Computed values

MgAl₂S₄ [R3̄m], Mg-site vacancy; r2SCAN+rVV10 with HSE06 band edges (remark: further charges may be stable); no. of unpaired e⁻ (charge +1) 1; no. of unpaired e⁻ (charge 0) 0.00; no. of unpaired e⁻ (charge -1) 1; no. of unpaired e⁻ (charge -2) 0.00
(SiO₂)₀.₇₄₂(Al₂O₃)₀.₂₀₈(Li₂O)₀.₀₅ glass; r2SCAN+rVV10 (remark: a learned potential made the glass; the cells have voids); average Born effective charge of Al 2.69 e; average Born effective charge of Li 1.09 e; average Born effective charge of O -1.66 e; average Born effective charge of Si 3.17 e
dolomite-type BaTi(BO₃)₂, at 300 K; r2SCAN; median group velocity of heat-carrying phonons along the direction of highest thermal conductivity 2.6 km/s; median heat-carrier lifetime in the most thermally conductive direction 0.66 ps
La₂Ag₃Au [Pmm2]; r2SCAN; Fermi-level density of states g(EF) in the presence of SOC 0.73 per eV per atom
K₂NaInAs₂ [Ibam]; r2SCAN+SOC (remark: The undoped crystal's own electrons and holes change the coefficient by 10 μV/K or more up to 10¹⁸ per cm³ at 900 K, and the second set's often at heavier doping and lower temperature too. Those values hang on the gap, and on giving electrons and holes the same relaxation time. r2SCAN usually makes a gap too narrow. HSE06 gives these bands a gap of 1.37 eV); intrinsic thermopower at 900 K with a scattering rate proportional to the density of states -630 μV K⁻¹
Sr₃Mg₂Sb₄ [C2/m]; r2SCAN+rVV10; reflectance (λ = 450 nm) 40 %; reflectance (λ = 550 nm) 36 %; reflectance (λ = 633 nm) 33 %; reflectance (λ = 650 nm) 33 %
Au₂HgGeTeSSe₂ [P1]; r2SCAN (remark: doubtful: it relaxed to a cell whose proportions differ from the given one's by over 8%); min. optical phonon freq. at Γ (imag. as negative) 18.08 cm⁻¹
Cu11Mg4O15 [Pm]; HSE06; theoretical band-gap energy 2.95 eV
CeIrGe [Pnma]; r2SCAN; Ce-projected spin moment magnitude from a calculation with spin-orbit coupling 0.53 μB; total spin moment (SOC included) 0.76 μB per formula unit
YRuO3 [Pnma]; r2SCAN; hole effective mass along a 1.3 m_0; effective hole mass along the crystallographic c axis 1.8 m_0; mh* along b 31 m_0
AgCd₂GaS₄ [I4̄2m]; PBEsol; elastic stiffness coefficient c13 58.50 GPa; elastic stiffness coefficient c33 79.05 GPa; elastic stiffness coefficient c44 26.73 GPa; Hill-averaged Poisson ratio 0.367; longitudinal sound speed in the polycrystalline material 4.372 km/s; speed of sound (shear waves, polycrystal) 2.006 km/s
NaVF₆ [C2/m]; r2SCAN; nearest-neighbour V–F distance 1.78 angstrom; nearest-neighbour Na–F distance 2.27 angstrom